Au8In (I4/mmm, No. 139); PET-OMat-S (machine-learned potential); conventional cell volume (Z = 2): 330.2 Å³; volume per atom: 18.35 Å³
SSeTe2Zr2 (P3m1, No. 156); HSE06+D3(BJ); unit cell volume: 151.7 Å³; number of formula units Z: 1; volume per atom: 25.29 Å³
Al3Ta2 (Cmcm, No. 63); PET-MAD-S 1.6 (machine-learned potential); unit cell volume (Z = 4): 322.7 Å³
CuF6NaNi (P-31c, No. 163); r2SCAN+U; unit cell volume: 220.7 Å³; number of formula units Z: 2
GeS4Si (C2, No. 5); MACE-MPA-0 (machine-learned potential); unit cell volume: 1169 Å³; number of formula units Z: 8
ordered Hf0.5Zr1.5Pd (P4mm, No. 99); PET-OMAD-S (machine-learned potential); volume of the unit cell (6 atoms): 115.7 Å³; volume per atom: 19.29 Å³
CuHgPCl (P2/m); r2SCAN+rVV10; cell volume (Z = 4): 332.0 Å³; volume per atom: 20.75 Å³
Ir2Mg2TiVZn2 (P-4m2, No. 115); rev-vdW-DF2; volume of the conventional unit cell: 118.1 Å³; number of atoms in the cell: 8
Ge3In2Sb2 (P3, No. 143); r2SCAN+rVV10; volume of the conventional unit cell (56 atoms): 1631 Å³
Pt2CuAl (P4/mmm); HSE; unit-cell volume (Z = 1): 55.07 Å³
hexagonal In2S4Zn (P3m1, No. 156); r2SCAN+rVV10; unit cell volume (Z = 1): 158.9 Å³
Ag4PdRh (Pmmm, No. 47); HSE; cell volume: 99.08 Å³; number of atoms in the cell: 6
ZrTiF6 (Fm-3m); r2SCANh; volume of the unit cell (32 atoms): 556.5 Å³
Al12PdY4 (Im-3m, No. 229); r²SCAN; unit cell volume (Z = 2): 641.6 Å³
Ca4Ga5As (Immm); r²SCAN; unit cell volume: 475.8 Å³; number of atoms in the cell: 20
CuAlTe2 (I-42d); r2SCAN+rVV10; unit cell volume (16 atoms): 432.5 Å³; volume per atom: 27.03 Å³